Computed values

[r2SCAN] tetragonal La₆Ir₄Pd (I4̄2m): modulus of rigidity = 12.4 GPa, Young's modulus (Y) = 35.4 GPa, Poisson's ratio σ = 0.43, calculated density = 10 g cm⁻³, bulk modulus −V(∂P/∂V) = 81.9 GPa, elastic anisotropy (universal index) = 2.5
[r²SCAN+U] monoclinic MnNbO₄(010) slab (C2/m), MnNbO₄-terminated, with MnNbO₄ beneath: direction-averaged surface stress (tensile positive) = 2.9 N/m
[HSE06] monoclinic NdHfSi₄C₂N₅ (Cc) (remark: 4f levels left out): computed minimum vertical gap between the valence and conduction bands = 2.33 eV
[r2SCAN] filled skutterudite SrRu₄P₁₂: volume per atom = 15.6 Å3/atom
[HSE06] tetragonal SrAl₂Cm₂O₇ (I4/mmm): computed minimum vertical gap between the valence and conduction bands = 4.75 eV, computed band gap with SOC = 4.45 eV
[r2SCAN] triclinic KZnPd₂F₈ (P1̄): ΔE_hull = 92 meV per atom, cohesive energy (E_coh) = 3.42 eV/atom, calculated density = 4.43 g cm⁻³
[r²SCAN+rVV10] 4Hc-TaSe₂: worst-axis resistivity scaling figure of merit ρ0 × λ = 167 ×10⁻¹⁶ Ω m², current spin polarisation P = 16 %
[PET-OMat-S (machine-learned potential)] hexagonal Sc₂Ni₃Ge (P6₃/mmc): volume per atom = 14.3 Å3/atom
[r2SCAN] monoclinic Mg₄Cu₂Ga₃ (C2/m): real permittivity ε′ at 633 nm = -10, imaginary part of the dielectric function at 633 nm = 24
[r2SCAN] ScFe2Ga2C (P4/mmm): bare Drude plasma energy = 3.14 eV, position of the lowest plasmon resonance = 16.50 eV, total solar absorptance of an opaque surface = 47 %, light transmittance τv of a 10 nm layer = 33 %, mean ε2 over 800–2500 nm (interband only, no Drude term) = 34
[r²SCAN+rVV10] cubic ZnAl₂Te₄ (Fd3̄m): C11 = 77.7 GPa, C12 = 47.4 GPa, C44 = 41.8 GPa
[r2SCAN] CuAgSn (Immm): Cu 3d electron count per atom (filled states) = 9.8, Cu 3d-band center vs. EF (occupied states) = -3.08 eV, Ag 4d electron count per atom (filled states) = 9.8, Ag 4d-band center vs. EF (occupied states) = -5.09 eV, Sn 5s electron count per atom (filled states) = 1.6, Sn 5s-band center vs. EF (occupied states) = -7.06 eV
[r²SCAN+U] monoclinic Li₆CoV(CO₃)₂(PO₄)₂ (Pm): ΔE_hull = 72 meV per atom, calculated density = 2.90 g cm⁻³
[r²SCAN+U] monoclinic Ti₃V₅O₁₆ (Cm): largest local moment = 0.85 μ_B, μ_0M_s = 0.22 T, energy by which FM order is favored over the best competing order = 3 meV per magnetic atom
[r2SCAN] TmRu2Si2 (I4/mmm): imaginary part of the dielectric constant due to interband transitions at 0.5 eV = 36, imaginary part of the dielectric constant due to interband transitions at 0.75 eV = 31, imaginary part of the dielectric constant due to interband transitions at 1 eV = 23, imaginary part of the dielectric constant due to interband transitions at 1.25 eV = 16, imaginary part of the dielectric constant due to interband transitions at 1.5 eV = 9.8, imaginary part of the dielectric constant due to interband transitions at 2 eV = 15
[r2SCAN] Mn6Co3Sn7 (R-3m): E_form = 0.01 eV/atom
[r²SCAN+rVV10] tetragonal EuAcS₂ (P4/mmm): lightness in the CIE L*a*b* color space = 51, CIELAB red-green coordinate a* = 33, b* value = 38, CIELAB chroma C* = 50
[optB88-vdW] PdTe4 (Pmna), P substituting for Te (4-fold site), 1 in 32: DOS near EF (about ±0.4 eV) = 0.507 states/eV per atom
[revTPSS] trigonal Ta₃Cr₈Al (P3m1): calculated density = 10.29 g cm⁻³, electronic DOS g(EF) = 0.57 per eV per atom
[r²SCAN+rVV10] Ba5SeS4 (Immm): average on-site force constant of Ba = 72 N/m, average on-site force constant of Se = 68 N/m, average on-site force constant of S = 59 N/m
[PET-OMAD-S (machine-learned potential)] rhombohedral ScLiSe₂ (R3m): lowest ω_opt(Γ) (< 0 if imaginary) = 96.72 cm^-1
[r2SCAN] half-Heusler ZrRuTe, 99Ru Mössbauer resonance: chemical isomer shift of Ru relative to ruthenium metal = -0.52 mm/s, Ru quadrupole coupling constant = 0.00 mm/s
[r2SCAN] In7GaO12 (C2/c): Ga 4p electron count per atom (filled states) = 0.8, band center ε_4p − E_VBM of occupied Ga states = -2.99 eV, O 2p electron count per atom (filled states) = 4.9, band center ε_2p − E_VBM of occupied O states = -2.00 eV
[HISS] rhombohedral Ir₂CoPt(112̄0) slab (R3m), 6.7 Å film (remark: doubtful): electron work function = 4.61 eV